Calculated properties

r²SCAN predicts that ZrVNi (Amm2) has a states at the Fermi level per eV per atom of its element (Zr 4d) of 0.89, a states at the Fermi level per eV per atom of its element (V 3d) of 1.13 and a states at the Fermi level per eV per atom of its element (Ni 3d) of 0.61. r²SCAN gives CrRu4Al3 (I4/mmm) a states at the Fermi level per eV per atom of its element (Cr 3d) of 0.58, a states at the Fermi level per eV per atom of its element (Ru 4d) of 0.66 and a states at the Fermi level per eV per atom of its element (Al 3p) of 0.076. r²SCAN predicts that Sc<sub>6</sub>Ge<sub>2</sub>PSe<sub>3</sub> (C2/m) has a states at the Fermi level per eV per atom of its element (Sc 3d) of 0.33, a states at the Fermi level per eV per atom of its element (Ge 4s) of 0.001, a states at the Fermi level per eV per atom of its element (Ge 4p) of 0.092, a states at the Fermi level per eV per atom of its element (P 3p) of 0.036 and a states at the Fermi level per eV per atom of its element (Se 4p) of 0.042. r²SCAN gives Mg<sub>14</sub>ZrV (Amm2) a states at the Fermi level per eV per atom of its element (Zr 4d) of 1.45 and a states at the Fermi level per eV per atom of its element (V 3d) of 0.68. r²SCAN predicts that FePtAu2 (P4mm) has a states at the Fermi level per eV per atom of its element (Fe 3d) of 0.93, a states at the Fermi level per eV per atom of its element (Pt 5d) of 0.35 and a states at the Fermi level per eV per atom of its element (Au 5d) of 0.12. r²SCAN gives Pd<sub>5</sub>Bi<sub>2</sub> (Cccm) a states at the Fermi level per eV per atom of its element (Pd 4d) of 0.38, a states at the Fermi level per eV per atom of its element (Bi 6s) of 0.069 and a states at the Fermi level per eV per atom of its element (Bi 6p) of 0.51. r²SCAN predicts that BaNiPdGa (R3m) has a states at the Fermi level per eV per atom of its element (Ba 5d) of 0.41, a states at the Fermi level per eV per atom of its element (Ni 3d) of 0.57, a states at the Fermi level per eV per atom of its element (Pd 4d) of 0.22, a states at the Fermi level per eV per atom of its element (Ga 4s) of 0.043 and a states at the Fermi level per eV per atom of its element (Ga 4p) of 0.53. r²SCAN predicts that Sr<sub>2</sub>MgAu<sub>4</sub>Sn<sub>3</sub> (P-4m2) has a states at the Fermi level per eV per atom of its element (Sr 4d) of 0.58, a states at the Fermi level per eV per atom of its element (Au 5d) of 0.092, a states at the Fermi level per eV per atom of its element (Sn 5s) of 0.039 and a states at the Fermi level per eV per atom of its element (Sn 5p) of 0.51. r²SCAN predicts that ordered Hf<sub>0.5</sub>Ti<sub>0.5</sub>Ru (P4/mmm) has a states at the Fermi level per eV per atom of its element (Hf 5d) of 0.15, a states at the Fermi level per eV per atom of its element (Ti 3d) of 0.22 and a states at the Fermi level per eV per atom of its element (Ru 4d) of 0.12. r²SCAN gives TbIr2B2 (Fddd) a states at the Fermi level per eV per atom of its element (Tb 5d) of 0.84, a states at the Fermi level per eV per atom of its element (Ir 5d) of 0.29 and a states at the Fermi level per eV per atom of its element (B 2p) of 0.19. r²SCAN gives Sc<sub>2</sub>HfNb<sub>3</sub>N<sub>6</sub> (C2/m) a states at the Fermi level per eV per atom of its element (Sc 3d) of 0.24, a states at the Fermi level per eV per atom of its element (Hf 5d) of 0.11, a states at the Fermi level per eV per atom of its element (Nb 4d) of 0.74 and a states at the Fermi level per eV per atom of its element (N 2p) of 0.11. r²SCAN gives ScHf<sub>4</sub>Rh<sub>5</sub> (P4/mmm) a states at the Fermi level per eV per atom of its element (Sc 3d) of 0.58, a states at the Fermi level per eV per atom of its element (Hf 5d) of 0.74 and a states at the Fermi level per eV per atom of its element (Rh 4d) of 0.69.